DFT results

ZrNiAl-type LaPdSn, [11-20] axis strained uniaxially by +4.5% by HSE06 hybrid DFT -> mean atomic volume 24 Å³ per atom
amorphous Se-Ge-Sb (25 at.% Ge and 25 at.% Sb, balance Se) by r2SCAN+rVV10 (remark: a learned potential made the glass) -> density ρ 5.08 g/cc